DFT (r2SCAN) gives LuYNi₂Sn in #59 a ρ of 8.63 g/cm^3, an energy relative to the most stable decomposition products of 55 meV/atom, an atomization energy per atom of 4.78 eV atom⁻¹ and a total density of states (TDOS) at E_F of 0.64 per eV per atom.
DFT (r2SCAN) gives Cs₂Te₃ in #36 a ρ of 4.58 g/cm^3, an energy relative to the most stable decomposition products of -25 meV/atom and an atomization energy per atom of 2.56 eV atom⁻¹.
DFT (r2SCAN) predicts that Co3O4 in Fd-3m has a ρ of 6.14 g/cm^3, an energy relative to the most stable decomposition products of -98 meV/atom and an atomization energy per atom of 5.01 eV atom⁻¹. Experimentally, Co3O4 (Fd-3m) has a density of 6.11 g/cm³ (spinel, X-ray density) and a cohesive energy of 4.6535 eV per atom (cubic, 0 K).
DFT (r2SCAN) predicts that GdRh2Si in Cmcm has a ρ of 9.14 g/cm^3, an energy relative to the most stable decomposition products of -26 meV/atom, an atomization energy per atom of 5.96 eV atom⁻¹ and a total density of states (TDOS) at E_F of 0.38 per eV per atom.
DFT-PBEsol predicts that Ga4As3Sb in I-42m has a ρ of 5.394 g/cm^3, a mean nearest-neighbor separation of 2.476 Å, a cell parameter a of 5.778 Å, a c lattice constant of 11.54 Å and an average Ga-site bond length (4 nearest neighbors) of 2.502 Å.
DFT (r2SCAN) predicts that Mg₂Ir₅SiB₂ in #127 has a ρ of 13.95 g/cm^3, an energy relative to the most stable decomposition products of -87 meV/atom, an atomization energy per atom of 6.26 eV atom⁻¹ and a total density of states (TDOS) at E_F of 0.12 per eV per atom.
DFT (r2SCAN) gives HfCrSi in #62 a ρ of 9.04 g/cm^3, an energy relative to the most stable decomposition products of -27 meV/atom, an atomization energy per atom of 5.44 eV atom⁻¹ and a total density of states (TDOS) at E_F of 0.53 per eV per atom.
DFT (r2SCAN) gives anhydrous magnesium chloride in #136 a ρ of 2.41 g/cm^3, an energy relative to the most stable decomposition products of 26 meV/atom and an atomization energy per atom of 3.57 eV atom⁻¹. Experiment gives MgCl2 (R-3m) a cohesive energy of 245.69 kcal/mol (single crystal, 0 K). Experiment gives MgCl2 (hexagonal, R-3m) a density of 2.333 g/cm³ (calculated from X-ray cell).
DFT (r2SCAN) predicts that Ba2CrRuO6 in P63mc has a ρ of 6.54 g/cm^3, an energy relative to the most stable decomposition products of -38 meV/atom and an atomization energy per atom of 5.51 eV atom⁻¹.
DFT (r2SCAN) gives Ca₅MgB₂N₆ in #25 a ρ of 2.77 g/cm^3, an energy relative to the most stable decomposition products of 67 meV/atom and an atomization energy per atom of 4.98 eV atom⁻¹.
r²SCAN+U+rVV10 gives FeOCl in Pmmn a ρ of 3.62 g/cm^3 and an energy relative to the most stable decomposition products of 1 meV/atom. In the lab, it shows a density of 3.606 g/cm³ (single crystal, X-ray density).
r²SCAN+rVV10 predicts that CaAu₂F₁₂ in #115 has a ρ of 4.70 g/cm^3, an energy relative to the most stable decomposition products of 34 meV/atom and an atomization energy per atom of 3.03 eV atom⁻¹.
DFT (r2SCAN) predicts that K₂PdRhF₆ in #83 has a ρ of 4.41 g/cm^3, an energy relative to the most stable decomposition products of 105 meV/atom, an atomization energy per atom of 3.76 eV atom⁻¹ and a total density of states (TDOS) at E_F of 0.16 per eV per atom.
r²SCAN+U predicts that K₂FeF₅ in #12 has a ρ of 3.19 g/cm^3 and an energy relative to the most stable decomposition products of -19 meV/atom. When K2FeF5 (orthorhombic, Pn2_1a, Pna21) is measured, the density is 3.16 g/cm³ (measured density).
DFT (r2SCAN) gives TbAu2Al2 in P4/nmm a ρ of 10.37 g/cm^3, an energy relative to the most stable decomposition products of -41 meV/atom and a total density of states (TDOS) at E_F of 0.43 per eV per atom.
DFT (r2SCAN) gives URhPtGaSi in #67 a ρ of 11.77 g/cm^3, an energy relative to the most stable decomposition products of 143 meV/atom, an atomization energy per atom of 5.62 eV atom⁻¹ and a total density of states (TDOS) at E_F of 0.67 per eV per atom.
r²SCAN+D4 predicts that BiTeCl in P63mc has a ρ of 6.15 g/cm^3 and an energy relative to the most stable decomposition products of -32 meV/atom.
r²SCAN+rVV10 predicts that KLiS in #129 has a ρ of 2.04 g/cm^3, an energy relative to the most stable decomposition products of -51 meV/atom and an atomization energy per atom of 3.32 eV atom⁻¹.
DFT (r2SCAN) gives CrNp₂VO₆ in #14 a ρ of 9.58 g/cm^3, an energy relative to the most stable decomposition products of -1 meV/atom and an atomization energy per atom of 6.47 eV atom⁻¹.
r²SCAN+rVV10 predicts that K2AgSb in P63/mmc has a ρ of 4.04 g/cm^3, an energy relative to the most stable decomposition products of 88 meV/atom and an atomization energy per atom of 2.34 eV atom⁻¹.
DFT (r2SCAN) gives ScNiSi3 in Cmmm a ρ of 4.14 g/cm^3, an energy relative to the most stable decomposition products of -22 meV/atom, an atomization energy per atom of 5.18 eV atom⁻¹ and a total density of states (TDOS) at E_F of 0.24 per eV per atom. As measured, ScNiSi3 (Amm2) has a density of 4.09 g/cm³ (measured density).
DFT (r2SCAN) gives LiSnF3 in P4mm a ρ of 4.77 g/cm^3, an energy relative to the most stable decomposition products of 48 meV/atom and an atomization energy per atom of 4.13 eV atom⁻¹.
r²SCAN+U predicts that KCdCrF5 in Pmmm has a ρ of 3.34 g/cm^3 and an energy relative to the most stable decomposition products of 170 meV/atom.
DFT (r2SCAN) predicts that BaLa₂Cl₈ in #12 has a ρ of 3.87 g/cm^3, an energy relative to the most stable decomposition products of 32 meV/atom and an atomization energy per atom of 4.65 eV atom⁻¹.
DFT (r2SCAN) gives Ir₆PtB₃ in #160 a ρ of 18.83 g/cm^3, an atomization energy per atom of 6.83 eV atom⁻¹ and a total density of states (TDOS) at E_F of 0.72 per eV per atom.
DFT (r2SCAN) predicts that NaLaNb4O12 in P2 has a ρ of 5.00 g/cm^3, an energy relative to the most stable decomposition products of 13 meV/atom and an atomization energy per atom of 6.63 eV atom⁻¹.
r²SCAN+rVV10 gives dimagnesium silicide in #225 a ρ of 2.01 g/cm^3, an energy relative to the most stable decomposition products of -78 meV/atom and an atomization energy per atom of 3.02 eV atom⁻¹. Experiment gives it a density of 1.94 g/cm³ (300 K).
r²SCAN+U predicts that Cs2MnV2O6Br2 in Cmm2 has a ρ of 3.89 g/cm^3 and an energy relative to the most stable decomposition products of 11 meV/atom.
DFT (r2SCAN) predicts that BaCoH₇ in #44 has a ρ of 3.57 g/cm^3, an energy relative to the most stable decomposition products of 51 meV/atom and an atomization energy per atom of 2.83 eV atom⁻¹.
r²SCAN+rVV10 predicts that PdAsS in #198 has a ρ of 6.67 g/cm^3, an energy relative to the most stable decomposition products of -61 meV/atom, an atomization energy per atom of 3.96 eV atom⁻¹ and a total density of states (TDOS) at E_F of 0.48 per eV per atom.
DFT (r2SCAN) gives Ca₃NdNi₄ in #166 a ρ of 4.19 g/cm^3 and a total density of states (TDOS) at E_F of 0.57 per eV per atom.
DFT-PBEsol gives TiPtSi in #216 a ρ of 9.038 g/cm^3, a mean nearest-neighbor separation of 2.529 Å, a cell parameter a of 5.840 Å and an average Si-site bond length (4 nearest neighbors) of 2.529 Å.